Calculated properties

With r2SCAN shifted to the HSE06 gap with spin–orbit coupling, we obtain for NaBiMgS3 [P21/m] a calculated absorption onset relative to the band gap of 0.08 eV, an absorption threshold for vertical transitions at α = 10 μm⁻¹ of 2.25 eV, an α at 589 nm (direct transitions only) of 5.9 per μm and a η_max of an ideal 0.5 μm thick solar cell (direct transitions only) of 26.3 %.
With r2SCAN+rVV10, we obtain for a-HfLuSiON (22.5 at.% Hf, 16.4 at.% Lu, 2 at.% Si, 29.5 at.% O and 29.5 at.% N) (remark: a learned potential made the glass) a minimum thermal conductivity at 300 K (Cahill-Pohl model) of 0.84 W m⁻¹ K⁻¹, a Cahill minimum lattice thermal conductivity κ_min at high temperature of 0.91 W m⁻¹ K⁻¹, a v_L of 4.57 km/s and a transverse sound velocity of 2.42 km/s.
With r2SCAN+rVV10, we obtain for C18H48GeSi4 [R3] an elastic tensor component C11 of 17.3 GPa, an elastic tensor component C12 of 6.9 GPa, an elastic tensor component C13 of 5.2 GPa, an elastic tensor component C33 of 23.8 GPa, an elastic tensor component C44 of 5.3 GPa and an elastic tensor component C14 of 1.8 GPa.
With DFT-r2SCAN, we obtain for Nd3ErO6 (neodymium erbium oxide) [R-3] a ρ of 7.01 g/cm³ and an energy above the convex hull of competing phases of -5 meV per atom.